| compound | symmetry | functional | result | measured |
|---|---|---|---|---|
| ZnTe | - | HSE | calculated least direct gap 2.32 eV | band gap = 2.26 eV (bulk) |
| Sr3SiO5 | I4/mcm | HSE | calculated least direct gap 5.59 eV | - |
| orthorhombic Al$_2$SnAs$_2$ | Pnma, orthorhombic | HSE06+D3 | calculated least direct gap 0.63 eV; density 4.42 g/cm³; energy above competing phases 100 meV/atom | - |
| rhombohedral Mn$_3$(BO$_3$)$_4$ | R32, rhombohedral | GGA-PBE | calculated least direct gap 1.45 eV | - |
| Mn3Ti3O8 | C2/m | r2SCAN+U | calculated least direct gap 0.96 eV | - |
| trigonal LaAgCdP$_2$ | P3m1, trigonal | r2SCAN+rVV10 | calculated least direct gap 1.26 eV | - |
| SiOS | Cmc21 | HSE | calculated least direct gap 5.74 eV | - |
| trigonal TlBaBO$_3$ | P$\bar{3}$m1, trigonal | HSE | calculated least direct gap 3.83 eV | - |
| Ba2CoO4 | Cmcm | r²SCAN | calculated least direct gap 1.51 eV | - |
| orthorhombic GeB$_2$O$_5$ | C222$_1$, orthorhombic | GGA-PBE | calculated least direct gap 5.14 eV | - |
| trigonal SrMg$_2$Br$_6$ | P$\bar{3}$1m, trigonal | HSE | calculated least direct gap 5.50 eV | - |
| InP | - | HSEsol | calculated least direct gap 1.41 eV; density 4.83 g/cm³; energy above competing phases -233 meV/atom | band gap = 1.3 eV (sphalerite), density = 4.78 g/cm³ (zincblende) |
| orthorhombic Na$_2$CaO$_2$ | Pbcn, orthorhombic | r²SCAN | calculated least direct gap 3.06 eV | - |
| trigonal ScF$_3$ | P$\bar{3}$c1, trigonal | HSE | calculated least direct gap 7.63 eV | - |
| monoclinic Sr$_2$Pd$_3$O$_8$ | C2/m, monoclinic | GGA-PBE | calculated least direct gap 0.83 eV | - |
| SrGa2Sb2O7 | R32 | HSE | calculated least direct gap 4.60 eV | - |
| hexagonal SnS$_2$ | P6$_3$/mmc, hexagonal | HSE | calculated least direct gap 2.53 eV | SnS2 (CdI2 type, P-3m1): smallest direct gap = 2.88 eV (single crystal, forbidden direct transitions, optical absorption) |
| YAlO3 | Pnma | HSE | calculated least direct gap 7.45 eV; density 5.37 g/cm³; energy above competing phases 7 meV/atom | density = 5.37 g/cm³ (298 K, Ce-activated) |
| monoclinic Na$_5$LiB$_2$P$_4$ | P2$_1$, monoclinic | HSE | calculated least direct gap 2.65 eV | - |
| rhombohedral Mn$_3$TeO$_6$ | R$\bar{3}$, rhombohedral | r2SCAN+U | calculated least direct gap 1.62 eV | - |
| trigonal Sn$_2$TeBr$_2$ | P$\bar{3}$m1, trigonal | HSE | calculated least direct gap 1.56 eV | - |
| RbLaS2 (rubidium lanthanum sulfide) | R-3m | GGA-PBE | calculated least direct gap 2.89 eV | - |
| WO3 | P31m | HSE | calculated least direct gap 4.29 eV | WO3 (P21/c): smallest direct gap = 3.5 eV (direct optical gap, photoelectrochemical) |
| rhombohedral CaZr(BO$_3$)$_2$ | R$\bar{3}$, rhombohedral | r²SCAN | calculated least direct gap 5.05 eV | - |
| Na3BAs2 | Ibam | HSE | calculated least direct gap 1.78 eV | - |
| Cs4Pb2Sn3 | P21 | HSE | calculated least direct gap 1.28 eV | - |
| monoclinic NaTiSi$_2$O$_6$ | C2/c, monoclinic | HSE | calculated least direct gap 2.82 eV | - |
| Sr2Zn3As2O2 | I4/mmm | HSE | calculated least direct gap 1.56 eV | - |
| Ba4Co3O7 | I-43m | r2SCAN+U | calculated least direct gap 1.98 eV | - |
| CsLuO2 | R3 | HSE | calculated least direct gap 4.04 eV | - |
| AgVCl6 | R-3 | r2SCAN+rVV10 | calculated least direct gap 0.56 eV | - |
| cubic CaOSe | P$\bar{4}$3m, cubic | optB86b-vdW | calculated least direct gap 1.28 eV | - |